Computed values

r2SCAN meta-GGA predicts that palladium indium selenide (Pd3In2Se2) [R-3m] has a real relative permittivity (n² − k²) at 633 nm of 2.0 and an absorptive part ε_2 of the complex permittivity for 633 nm light of 12. r2SCAN meta-GGA predicts that SrPd4Al8 [I4/mmm] has a real relative permittivity (n² − k²) at 633 nm of -1.1 and an absorptive part ε_2 of the complex permittivity for 633 nm light of 16. r2SCAN meta-GGA gives Sr2Pt6SiP [R-3m] a real relative permittivity (n² − k²) at 633 nm of 3.5 and an absorptive part ε_2 of the complex permittivity for 633 nm light of 17. r2SCAN meta-GGA gives intermetallic ScPtCuAl [F-43m] a real relative permittivity (n² − k²) at 633 nm of -8.7 and an absorptive part ε_2 of the complex permittivity for 633 nm light of 10. r2SCAN meta-GGA gives intermetallic LaPd2Sn2 [P2_1/m] a real relative permittivity (n² − k²) at 633 nm of -6.1 and an absorptive part ε_2 of the complex permittivity for 633 nm light of 14. r2SCAN meta-GGA gives lithium cerium copper phosphide (LiCeCu2P2) [P-3m1] a real relative permittivity (n² − k²) at 633 nm of 11 and an absorptive part ε_2 of the complex permittivity for 633 nm light of 18. r2SCAN meta-GGA predicts that intermetallic Ca3Rh7Ga2 [R-3m] has a real relative permittivity (n² − k²) at 633 nm of -13 and an absorptive part ε_2 of the complex permittivity for 633 nm light of 21. r2SCAN meta-GGA gives intermetallic CaZrIr4 [F-43m] a real relative permittivity (n² − k²) at 633 nm of -2.9 and an absorptive part ε_2 of the complex permittivity for 633 nm light of 49. r2SCAN meta-GGA predicts that Hf6MoPd [I4/mmm] has a real relative permittivity (n² − k²) at 633 nm of 0.20 and an absorptive part ε_2 of the complex permittivity for 633 nm light of 21. r2SCAN meta-GGA predicts that AgRh5S8 [F-43m] has a real relative permittivity (n² − k²) at 633 nm of 10 and an absorptive part ε_2 of the complex permittivity for 633 nm light of 13. r2SCAN meta-GGA predicts that MgZrPd6 [P4/mmm] has a real relative permittivity (n² − k²) at 633 nm of 19 and an absorptive part ε_2 of the complex permittivity for 633 nm light of 33. r2SCAN meta-GGA gives Ru3Ga2Al [Cmmm] a real relative permittivity (n² − k²) at 633 nm of -1.7 and an absorptive part ε_2 of the complex permittivity for 633 nm light of 3.7.